{"formula": "lanthanum platinum arsenide (LaPtAs)", "sg": "P6̄m2", "xc": "PBEsol", "conventional cell volume [Å³]": 65.58, "number of atoms in the cell": 3}
{"formula": "ScAl₂ intermetallic", "sg": "P6/mmm", "xc": "MS0", "conventional cell volume (3 atoms) [Å³]": 55.52}